Ti6Al4C7 in P-6m2 by r²SCAN -> V/N 11 Å3/atom
RbGa3 in I-4m2 by r²SCAN -> V/N 25 Å3/atom